First-principles data

Formula  Symmetry  Functional  Result
Bi₂In₂Sn₃  Pnnm, #58  r2SCAN+rVV10  volume of the unit cell 400.0 Å³; number of formula units Z 2
Cd5S3Se2  R3m  r2SCAN  volume of the unit cell (hexagonal axes) 804.2 Å³; number of atoms in the cell 30
Au₃Se₂  P4̄2₁m, #113  r2SCAN  volume of the unit cell 225.0 Å³; number of atoms in the cell 10
ordered Ta₀.₅Nb₀.₅O₂  Cmmm, #65  r2SCAN  volume of the unit cell (12 atoms) 141.1 Å³
S₃SeSn₆Te₂  C2/m, #12  rev-vdW-DF2  volume of the unit cell (24 atoms) 685.5 Å³; volume per atom 28.56 Å³
BI₃Mg₃O₃  P2₁, #4  PBE  volume of the unit cell 591.6 Å³; number of formula units Z 2
NbMoCo4  P-3m1  PBEsol  volume of the unit cell 142.9 Å³; number of atoms in the cell 12; volume per atom 11.91 Å³
Ag₂AuSn  P6̄m2, #187  r2SCAN  volume of the unit cell 78.07 Å³; number of formula units Z 1
Br₆PbZr  P312, #149  SevenNet-0+D3(BJ) (machine-learned potential)  volume of the unit cell 269.2 Å³; number of atoms in the cell 8
Li8HfO6  R-3  LDA  volume of the unit cell (hexagonal axes, 45 atoms) 382.9 Å³
La₂Pd₃Zn₆  P6̄2m, #189  PET-OMat-S (machine-learned potential)  volume of the unit cell 216.2 Å³; number of formula units Z 1
GaHg₂LiSe₄  I4̄, #82  r2SCAN+rVV10  volume of the unit cell (Z = 2) 409.8 Å³